First-principles data

Compound; Symmetry; Theory; Unit cell volume (hexagonal axes, Z = 3) [Å³]
La2Al2Ge3; R-3m; r²SCAN; 520.8